{"compound": "tetragonal Ca2Mn3CuGe4 (calcium manganese copper germanide)", "space_group": "P-4m2, no. 115", "system": "(101) slab, terminated by 2 Mn, with 2 Ge beneath", "method": "DFT-r2SCAN", "E_vac − EF [eV]": 4.14}
{"compound": "triclinic La8LuSc5Al2O24", "space_group": "P-1, no. 2", "method": "DFT-r2SCAN", "static k value": 29.9}
{"compound": "orthorhombic Cu2GeSTe2", "space_group": "Imm2, no. 44", "system": "-1.5% [001] uniaxial strain", "method": "PET-OMat-S (machine-learned potential)", "remark": "without LO-TO splitting", "highest phonon wavenumber at q = 0 (without LO–TO splitting) [cm-1]": 277}
{"compound": "tetragonal HfRuNiSi2 (hafnium ruthenium nickel silicide)", "space_group": "I-4m2, no. 119", "method": "GAM", "lowest zone-centre optic mode frequency (negative when imaginary) [cm-1]": 161.9}
{"compound": "trigonal Ba3CrNp2O9 (barium chromium neptunium oxide)", "space_group": "P-3m1, no. 164", "method": "DFT-r2SCAN", "magnetization M [μ_B/atom]": 0.13}
{"compound": "α-cobalt metavanadate", "system": "evaluated at temperature T = 600 K", "method": "r2SCAN+U", "50% quantile of the κL-weighted phonon frequency distribution [cm-1]": 117, "90% quantile of the κL-weighted phonon frequency distribution [cm-1]": 709}
{"compound": "non-crystalline Al0.59La0.41O1.5", "method": "r2SCAN+rVV10", "remark": "a learned potential made the glass; this method failed its lab check; its conductivities tend to be low", "kAF (T = 600 K) [W/(m·K)]": 0.968}
{"compound": "hexagonal La2O3", "space_group": "P-3m1", "system": "N on O's site next to a vacancy of La", "method": "DFT-HSE06", "remark": "the host may rearrange around N_O–v_La(0); the host may rearrange around N_O(+3); N_O(+3) may not be converged", "pair binding energy ((N_O–V_La) (q = 0) from N_O (q = +3) + V_La (q = -3), positive = bound) [eV]": 2.72}
{"compound": "triclinic AgAuF5 (silver gold fluoride)", "space_group": "P-1, no. 2", "method": "r2SCAN shifted to the HSE06 gap", "theoretical excess of the optical onset over the energy gap [eV]": 0.03, "direct absorption edge (α = 10 μm⁻¹) [eV]": 2.51, "direct optical absorption coefficient α at λ = 589 nm [per μm]": 0.00, "photovoltaic efficiency limit of a 0.5 μm film from direct optical transitions [%]": 12.2}
{"compound": "tetragonal KNa2BN2", "space_group": "I4/mmm, no. 139", "system": "conduction electrons", "method": "HSE06 + SOC", "thermoelectric power at 600 K and a carrier density of 1e+18 cm⁻³ [uV/K]": -479, "thermoelectric power at 600 K and a carrier density of 1e+19 cm⁻³ [uV/K]": -284, "thermoelectric power at 600 K and a carrier density of 1e+20 cm⁻³ [uV/K]": -114}
{"compound": "tetragonal iron indium selenide", "space_group": "I-42m, no. 121", "method": "r2SCAN+rVV10", "electron effective mass m* [m₀]": 0.28}
{"compound": "trigonal MgGa2SnO6 (magnesium gallium tin oxide)", "space_group": "P-3m1, no. 164", "method": "SOGGA11", "remark": "doubtful: it includes the strain energy of another functional's geometry", "ΔEf [eV atom⁻¹]": -1.54}
{"compound": "Sr2(CN2)ICl", "space_group": "Cm", "method": "r2SCAN shifted to the HSE06 gap", "n∞": 1.81, "ε_inf": 3.27, "refractive index at 589 nm": 1.84, "double refraction at long wavelengths": 0.213, "birefringence (λ = 589 nm)": 0.233, "Abbe number Vd": 31}
{"compound": "orthorhombic ScZnGaGe (scandium zinc gallium germanide)", "space_group": "Pmmm, no. 47", "method": "DFT-r2SCAN", "Fermi-level density of states [per eV per atom]": 0.40}
{"compound": "α-magnesium orthogermanate", "system": "V_Mg, Wyckoff site 4a, x = 0, y = 0, z = 0", "method": "r2SCAN with HSE06 band edges", "zero-phonon line for electron capture in charge state -1 [eV]": 2.85, "relaxation energy for electron capture in charge state -1 [eV]": 1.23, "average vibrational quantum for electron capture by a centre of charge -1 [meV]": 65, "lower-bound Huang-Rhys factor for capture of an electron by the defect with charge -1": 18.9, "classical NMP barrier (e⁻ capture, initial charge state -1) [eV]": 0.54, "emission peak energy for radiative electron capture in charge state -1 [eV]": 1.62}
{"compound": "trigonal AlGeP", "space_group": "P3m1, no. 156", "method": "DFT-r2SCAN", "powder d_eff [pm/V]": 18.6, "maximum SHG coefficient d for parallel pump and harmonic polarizations [pm/V]": 43.8, "Miller's rule coefficient Δ [pm/V]": 0.027}